Computed values

| compound | symmetry | system | method | remark | result |
|---|---|---|---|---|---|
| monoclinic Y4Lu4C3N | C2/m, no. 12 | - | HSE12s | doubtful: it includes the strain energy of another functional's geometry | energy of mixing from Y8C3N and Lu8C3N in the R-3m structure -1.109 meV/atom |
| wurtz-stannite Cu2HgSiS4 | - | N substituting for S (N_S), on the 2a site, fractional coordinates 0, 0.36, 0.09 | r2SCAN with HSE06 band edges | further charges may be stable | transition level above valence band (0/-1) 0.52 eV; transition level below conduction band (0/-1) 1.12 eV |
| AgMnAtO6 | P312 | - | r²SCAN | - | sizes of spin moments (with spin-orbit coupling, Mn) 2.43 μB; net spin moment (with spin-orbit coupling) 2.94 μB per formula unit |
| VRh on diamond(110) | - | - | r2SCAN with HSE06 band edges | this method failed its lab check | electron barrier 4.30 eV; hole barrier 0.99 eV |
| Si(111) covered by Hf2Si, with Ag segregated at the interface | - | - | r²SCAN | - | interface energy 1.03 J/m² |
| orthorhombic Rb4H3Cl | Cmmm, no. 65 | - | r2SCAN+rVV10 | - | field gradient Vzz (Cl) 0.36 ×10²¹ V/m²; field gradient's asymmetry (Cl) 0.93; quadrupole coupling size (Cl) 0.705 MHz; highest NQR line (Cl) 0.400 MHz |
| Ca4In3Sn | P4/mmm | - | r²SCAN | - | permittivity at 633 nm (ε1) -11; permittivity at 633 nm (ε2) 9.5 |
| kaolinite Al2Si2O5(OH)4 | - | free holes | HSE06 + spin-orbit coupling | The holes are so heavy that they may hop rather than move in bands, which the calculation assumes | Seebeck coefficient at 900 K (doping 1e+18 per cm³) 845 μV/K; Seebeck coefficient at 900 K (doping 1e+19 per cm³) 646 μV/K; Seebeck coefficient at 900 K (doping 1e+20 per cm³) 448 μV/K; Seebeck coefficient at 900 K (doping 1e+21 per cm³) 248 μV/K |
| hexagonal intermetallic Mg4IrPtIn2 | P-6m2, no. 187 | - | SCAN+rVV10 | - | energy of formation -0.58 eV/atom |
| orthorhombic thorium diarsenide | Pnma, no. 62 | - | r²SCAN | - | states at the Fermi level per eV per atom of its element (Th 6d) 0.055; states at the Fermi level per eV per atom of its element (Th 5f) 0.027; states at the Fermi level per eV per atom of its element (As 4s) 0.004; states at the Fermi level per eV per atom of its element (As 4p) 0.035 |
| Ac5TlAl5 | P-6m2 | - | r²SCAN | - | mean interband ε2 from 800 to 2500 nm 45 |
| SrHfV2O8 | C2/m | +1.5% uniaxial strain along [001] | vdW-DF2 | - | calculated smallest direct gap 2.859 eV |
| trigonal SrCu2GeS4 | P3221, no. 154 | - | r²SCAN | - | rms displacement along one axis at 0 K (Sr) 0.046 Å; rms displacement along one axis at 0 K (Cu) 0.053 Å; rms displacement along one axis at 0 K (Ge) 0.040 Å; rms displacement along one axis at 0 K (S) 0.052 Å |
| rhombohedral barium strontium copper germanide BaSrCuGe | R3m, no. 160 | (11-20) surface, 4.3-Å-thick slab | PET-OMAD-S (machine-learned potential) | - | surface energy 0.57 J/m2 |
| rhombohedral calcium zirconium tantalum nitride Ca4ZrTa3N8 | R-3m, no. 166 | - | r²SCAN | - | quadrupole coupling size (Ta) 401 MHz; highest NQR line (Ta) 85.6 MHz |
| LaRhIr2Al4 | R-3m | - | r²SCAN | - | volume 17.4 Å³/atom |